| formula | space group | case | theory | result |
|---|---|---|---|---|
| Mg2Sb | I4/mmm | 121Sb Mössbauer spectrum | r2SCAN | Sb Mössbauer shift δ (w.r.t. InSb) 0.77 mm/s; quadrupolar coupling constant at the Sb nucleus 1.74 mm/s; antimony electric field gradient (V_zz) -3.97 ×10²¹ V/m²; EFG asymmetry parameter η at the Sb site 0.00 |
| Zr2Sb | I4/mmm, No. 139 | 121Sb Mössbauer effect | r2SCAN | Sb Mössbauer shift δ (w.r.t. InSb) 2.41 mm/s; quadrupolar coupling constant at the Sb nucleus 0.82 mm/s; antimony electric field gradient (V_zz) -1.86 ×10²¹ V/m²; EFG asymmetry parameter η at the Sb site 0.00 |
| A15 V3Sb | - | 121Sb Mössbauer effect | r2SCAN | Sb Mössbauer shift δ (w.r.t. InSb) 3.58 mm/s; quadrupolar coupling constant at the Sb nucleus 0.00 mm/s |
| Pt6RhSb | P4/mmm, No. 123 | 121Sb Mössbauer effect | r2SCAN | Sb Mössbauer shift δ (w.r.t. InSb) 1.10 mm/s; quadrupolar coupling constant at the Sb nucleus 0.56 mm/s; antimony electric field gradient (V_zz) -1.27 ×10²¹ V/m²; EFG asymmetry parameter η at the Sb site 0.00 |
| BaGeSb | P-6m2, No. 187 | 121Sb Mössbauer effect | r2SCAN+rVV10 | Sb Mössbauer shift δ (w.r.t. InSb) -1.46 mm/s; quadrupolar coupling constant at the Sb nucleus 10.25 mm/s; antimony electric field gradient (V_zz) -23.4 ×10²¹ V/m²; EFG asymmetry parameter η at the Sb site 0.00 |
| Zn3BaSb3 | R-3, No. 148 | 121Sb Mössbauer effect | r2SCAN+rVV10 | Sb Mössbauer shift δ (w.r.t. InSb) 0.29 mm/s; quadrupolar coupling constant at the Sb nucleus 5.41 mm/s; antimony electric field gradient (V_zz) -12.3 ×10²¹ V/m²; EFG asymmetry parameter η at the Sb site 0.70 |
| Ba2Cu2SbO6 | C2/m | 121Sb Mössbauer spectrum | r2SCAN | Sb Mössbauer shift δ (w.r.t. InSb) 7.40 mm/s; quadrupolar coupling constant at the Sb nucleus 0.93 mm/s; antimony electric field gradient (V_zz) -2.13 ×10²¹ V/m²; EFG asymmetry parameter η at the Sb site 0.34 |
| Ag6SbF12 | R-3 | 121Sb Mössbauer spectrum | r2SCAN | Sb Mössbauer shift δ (w.r.t. InSb) 9.42 mm/s; quadrupolar coupling constant at the Sb nucleus -0.13 mm/s; antimony electric field gradient (V_zz) 0.30 ×10²¹ V/m²; EFG asymmetry parameter η at the Sb site 0.00 |